Simulation summary

Calculations on MnBaO2 (I-42d) with DFT (r2SCAN) yield a unit-cell volume (16 atoms) of 263.8 Å³.

With DFT-PBEsol, we obtain for GaInSc3N5 (Imm2) a unit-cell volume of 222.4 Å³ and a number of formula units Z of 2.

With PET-OMAD-S (machine-learned potential), we obtain for C2GeSi2 (R-3m) a volume of the conventional unit cell (hexagonal axes) of 397.9 Å³ and a number of formula units Z of 6.

Calculations on orthorhombic PdSe2 (Pbca) with r2SCANh yield a unit cell volume (Z = 4) of 279.2 Å³.

Calculations on CdMgS2 (F-43m) with DFT (r2SCAN) yield a cell volume V of 1537 Å³, a number of formula units Z of 16 and a volume per atom of 24.01 Å³.

Calculations on Al2Ga2NAs3 (P3m1) with GFN1-xTB (tight binding) yield a cell volume V (Z = 1) of 161.4 Å³.

Calculations on Zn2GaAl (C2/m) with DFT (LDA) yield a cell volume V of 117.9 Å³ and a number of atoms in the cell of 8.

With DFT-PBEsol, we obtain for Ti2HfB2C2 (R3m) a cell volume (hexagonal axes) of 207.9 Å³, a number of atoms in the cell of 21 and a volume per atom of 9.900 Å³.

Calculations on Ru4Co (R-3m) with DFT-PBE yield a unit-cell volume (hexagonal axes, 15 atoms) of 200.4 Å³.

With HSEsol, we obtain for Be2MgO3 (Imm2) a unit cell volume of 97.32 Å³ and a number of formula units Z of 2.

Calculations on Sr5Ba2B4S13 (C2/c) with r2SCAN+rVV10 yield a unit-cell volume of 2249 Å³, a number of formula units Z of 4 and a volume per atom of 23.43 Å³.

Calculations on NpCsCl6 (R-3m) with r2SCAN+U yield a unit cell volume (hexagonal axes, Z = 3) of 805.4 Å³.

Calculations on rock-salt BaO with sX-LDA yield a conventional cell volume (8 atoms) of 159.4 Å³.

Calculations on BaSrCdAs2 (Cmc21) with DFT (r2SCAN) yield a unit cell volume (20 atoms) of 612.8 Å³ and a volume per atom of 30.64 Å³.

With DFT-PBEsol, we obtain for Ru4Fe4Ir (I4/mmm) a cell volume of 219.8 Å³ and a number of formula units Z of 2.

Calculations on Al7P2As3Bi2 (R3m) with SevenNet-0 (machine-learned potential) yield a unit cell volume (hexagonal axes) of 1047 Å³ and a number of formula units Z of 3.

Calculations on Au2Cs3Br11 (P21/c) with r2SCAN+rVV10 yield a conventional cell volume of 2216 Å³ and a number of formula units Z of 4.

With DFT-PBEsol, we obtain for C15 TaCo2 (Fd-3m) a volume of the conventional unit cell (24 atoms) of 293.2 Å³.

Calculations on Al3Ga4SbAs6 (R3m) with DFT (r2SCAN) yield a cell volume (hexagonal axes) of 996.5 Å³ and a number of atoms in the cell of 42.

With r2SCANh, we obtain for AcKTe2 (Fm-3m) a unit cell volume of 550.4 Å³ and a number of atoms in the cell of 16.

Calculations on In2GaN3 (P3m1) with DFT (r2SCAN) yield a cell volume V (6 atoms) of 85.40 Å³.

With revPBE, we obtain for GaTiCo2 (Fm-3m) a volume of the conventional unit cell (Z = 4) of 202.2 Å³.

Calculations on CsNaLiAs (R3m) with OFR2 yield a unit cell volume (hexagonal axes, Z = 3) of 379.9 Å³.

With DFT-PBEsol, we obtain for BeLiN (P21/c) a conventional cell volume (12 atoms) of 100.6 Å³.

With r2SCAN+rVV10, we obtain for YPtSb (F-43m) a unit cell volume (Z = 4) of 282.3 Å³.

Calculations on SnC (P63mc) with DFT-PBEsol yield a unit cell volume of 127.4 Å³ and a number of formula units Z of 4.

Calculations on MnEu2H6 (P-3m1) with DFT (r2SCAN) (remark: doubtful: it relaxed to a cell whose proportions differ from the given one's by over 8%) yield a unit cell volume of 99.55 Å³ and a number of atoms in the cell of 9.

With DFT (r2SCAN), we obtain for In2AgS3Cl (R-3m) a unit-cell volume (hexagonal axes) of 979.4 Å³ and a number of formula units Z of 6.

Calculations on Cs4PBr (R-3m) with PET-OMat-S (machine-learned potential) yield a cell volume V (hexagonal axes, Z = 3) of 979.9 Å³.

With SCAN+rVV10, we obtain for La3MgO (Pm-3m) a volume of the unit cell (5 atoms) of 132.0 Å³ and a volume per atom of 26.40 Å³.

With DFT-PBEsol, we obtain for alpha-Sn (Fd-3m) a unit-cell volume (8 atoms) of 279.7 Å³ and a volume per atom of 34.96 Å³.

Calculations on Sr2Nb4O7 (I4/mmm) with DFT (r2SCAN) yield a volume of the unit cell of 357.8 Å³ and a number of formula units Z of 2.